Na2Cd(SO4)2 (sodium cadmium sulfate) (space group C2/c) was studied in r²SCAN (remark: has imaginary modes), where its lowest phonon frequency ω_min (imaginary shown as negative) equals -62 1/cm, its high-frequency edge of the phonon DOS equals 1215 1/cm and its highest LO phonon frequency at Γ equals 1215 1/cm.
Cd2B2O5 (cadmium pyroborate) (space group P-1) (temp. 300 K) was studied in r²SCAN, where its median heat-carrier MFP equals 18 nm, its κ-weighted median phonon speed equals 2.4 km s⁻¹ and its median lifetime of heat-carrying phonons equals 6.6 ps.
Within r²SCAN, TmCoGe2 (thulium cobalt germanide) (space group Cmcm) is found to have a thulium 5d occupation number per atom of 2.2, a thulium 5d band centre (filled states only, Fermi level at zero) of -3.02 eV, a cobalt 3d occupation number per atom of 8.1, a cobalt 3d band centre (filled states only, Fermi level at zero) of -1.68 eV, a germanium 4s occupation number per atom of 1.3 and a germanium 4s band centre (filled states only, Fermi level at zero) of -9.29 eV.
PuF5 (plutonium pentafluoride) (space group I4/m) was studied in r2SCAN+rVV10, where its calculated energy band gap equals 1.50 eV.
Within r²SCAN, BiPtTeO6 (space group P-31c) is found to have an ε2^inter(3 eV) of 5.7 and an ε2^inter(5 eV) of 5.4.
Within r²SCAN, Pd5AuAs (palladium gold arsenide) (space group P4/mmm) is found to have an ε2^inter(0.5 eV) of 48, an ε2^inter(0.75 eV) of 80, an ε2^inter(1 eV) of 56, an ε2^inter(1.25 eV) of 28, an ε2^inter(1.5 eV) of 22 and an ε2^inter(2 eV) of 17.
L12 VIr3 (temp. 300 K) was studied in r²SCAN, where its 3rd-order/2nd-order force ratio in percent for thermal displacements with classical statistics equals 14, its four-phonon scattering as a percentage of all scattering of heat-carrying phonons equals 14 and its coherences' conductivity κC as a percentage of total lattice thermal conductivity equals 2.
Within r²SCAN, Co3RuSb12 (space group R-3) (remark: metallic, and in good metals electrons carry most of the heat) is found to have a ratio of bulk modulus to shear modulus of 1.78, a longitudinal speed of sound of 4.63 km s⁻¹, a transverse elastic wave velocity vt of 2.62 km s⁻¹, a Debye velocity of 2.91 km s⁻¹, a ΘD of 302 K and a κ_min of 0.66 W m⁻¹ K⁻¹.
A two-dimensional crystal of InSbTe3 (space group P2/m) (2L) was studied in LDA, where its cleaving energy equals 0.30 J m⁻².
Within r²SCAN, CaPd2Al10 intermetallic (space group Cmcm) is found to have a palladium 4d occupation number per atom of 9.3, a palladium 4d band centre (filled states only, Fermi level at zero) of -4.89 eV, an aluminum 3p occupation number per atom of 2.2 and an aluminum 3p band centre (filled states only, Fermi level at zero) of -4.36 eV.
Within r²SCAN, the (100) surface of MoSi (molybdenum silicide) (space group P4/nmm) (terminated by a half layer of MoSi, with MoSi beneath) is found to have an isotropic surface stress f (tensile positive) of 2.6 N/m.
Within TM, gamma-silicon nitride (space group Fd-3m) is found to have a strong optical absorption onset E_onset at 10 μm⁻¹ of 5.843 eV, a spectral reflectance at 589 nm of 15.96 %, a 589 nm refractive index of 2.331, an optical extinction coefficient at a wavelength of 589 nm of 0.000, a 193 nm refractive index of 3.031 and an optical extinction coefficient at a wavelength of 193 nm of 0.344. Experiment gives Si3N4 (amorphous) a refractive index of 2.02 (at 633 nm).
Within r²SCAN, KLi6ZrO6 (potassium lithium zirconium oxide) (space group R-3m) is found to have an intraband plasma frequency of 1.57 eV, a root mean square (RMS) electron velocity on the Fermi surface of 1.52 ×10⁵ m/s, a ρ·λ of 31.9 ×10⁻¹⁶ Ω m², a min. plasma freq. of 1.44 eV, a maximum plasma energy ħω_p of 1.82 eV and a resistivity × MFP along the best axis of 24.5 ×10⁻¹⁶ Ω m².
Within r²SCAN, RuAuAl2 intermetallic (space group Cmmm) is found to have a mean Bader effective charge QB of Ru of -1.97 e, a mean Bader effective charge QB of Au of -1.97 e and a mean Bader effective charge QB of Al of 1.97 e.
Mg2Hg3Zn2Te7 (space group R3m) (-0.75% biaxial strain in the (10-10) plane) was studied in r²SCAN, where its E_strained − E_unstrained equals 0.830 meV per atom and its direction-averaged in-plane stress σip (positive for tension) equals -0.514 GPa.
Within HSE06, K7O2BrCl2 (space group I4/mmm) is found to have a calculated energy band gap of 2.16 eV.
Within r2SCAN+rVV10, InAl2As3 (indium aluminum arsenide) (space group Cc) (temp. 600 K) is found to have an a-axis lattice thermal conductivity of a single 100 nm grain of 4.2 W m⁻¹ K⁻¹, a lattice contribution to the thermal conductivity along b within one grain of size 100 nm of 3.5 W m⁻¹ K⁻¹ and a lattice thermal conductivity along the c axis within a single 100 nm grain of 4.1 W m⁻¹ K⁻¹.
Within PBEsol, Ba2HgAs2 (space group Cmc21) (-2.4% biaxial strain in the (001) plane, other dimensions held) (remark: doubtful: two programs disagree under PBEsol) is found to have an E_strained − E_unstrained of 12.37 meV per atom.
12R-Cs2NaAlF6 was studied in r²SCAN, where its energy above the convex hull equals 0.0 meV per atom, its atomization energy per atom equals 4.57 eV/atom and its theoretical density equals 4.37 g/cm^3.
amorphous Hf59La32Sr9 oxynitride with 30% N was studied in r2SCAN+rVV10 (remark: a learned potential made the glass), where its mass per unit volume equals 7.87 g/cm^3.
Within r2SCAN+rVV10, Sr6ZnBi2 intermetallic (space group P-62m) is found to have a net magnetic moment μ of 0.06 μB per atom.
Within PBEsol, Pd3In intermetallic (space group Fm-3m) is found to have a mean atomic volume of 15.7 Å3/atom.
SnPtS2Te2 (space group P2/m) ((001)-plane biaxial strain: +2.4%) was studied in rev-vdW-DF2, where its density of states N(E) averaged over approximately EF ± 0.2 eV equals 0.192 states/eV per atom, its E_strained − E_unstrained equals 6.224 meV per atom and its direction-averaged in-plane stress σip (positive for tension) equals 1.649 GPa.
Within r2SCAN with HSE06 band edges, a film of Ta on Ga2AsSb (110) (remark: this method failed a lab check: a barrier's change between two contacts on one III–V crystal; this method failed a lab check: a barrier's change between two nitrides or other such compounds on Si or Ge) is found to have an electron barrier height of 0.11 eV and a hole barrier height of 0.31 eV.
RbCoSe2 (rubidium cobalt selenide) (space group I-4m2) was studied in PBEsol, where its lowest q = 0 optical phonon frequency ν_opt (minus sign if imaginary) equals 83.57 1/cm.
Within r²SCAN, Hf4VIr3 (space group I4/mmm) is found to have a first-neighbor distance r(Hf–Ir) of 2.81 Å and a first-neighbor distance r(Hf–V) of 2.82 Å.
ordered GeTe0.2Se0.8 (space group C2/m) was studied in HSE06 with spin–orbit coupling, where its undoped Seebeck coefficient at 300 K in the density-of-states scattering model equals 499 μV K⁻¹, its undoped Seebeck coefficient at 600 K in the density-of-states scattering model equals 287 μV K⁻¹ and its undoped Seebeck coefficient at 900 K in the density-of-states scattering model equals 201 μV K⁻¹.
Sr2Ti2O5 (strontium titanium oxide) (space group Cc) was studied in r2SCAN+U shifted to the HSE06 gap, where its long-wavelength index of refraction equals 2.15, its high-frequency dielectric constant equals 4.60, its 589 nm refractive index equals 2.44, its Δn (long-wavelength limit) equals 0.093, its optical birefringence at 589 nm equals 0.173 and its lowest photon energy with direct absorption coefficient α_dir ≥ 1 μm⁻¹ equals 1.57 eV.
RbKNaCl3 (rubidium potassium sodium chloride) (space group P21/m) was studied in HSE06, where its calculated direct band gap equals 6.02 eV and its calculated Eg (with SOC) equals 6.01 eV.
Mg4VPd15 intermetallic (space group P4/mmm) was studied in r²SCAN, where its vanadium 3d occupation number per atom equals 3.7, its vanadium 3d band centre (filled states only, Fermi level at zero) equals -2.05 eV, its palladium 4d occupation number per atom equals 9.4 and its palladium 4d band centre (filled states only, Fermi level at zero) equals -2.67 eV.
Within rev-vdW-DF2, BaCd2BiSb (space group Pnma) is found to have a mean atomic volume of 32.5 Å3/atom.
Ga2SiS5 (space group Pc) was studied in r2SCAN+rVV10, where its theoretical density equals 3.16 g/cm^3, its decomposition energy ΔEd (compound minus competing phases) equals 29 meV per atom and its atomization energy per atom equals 4.05 eV/atom.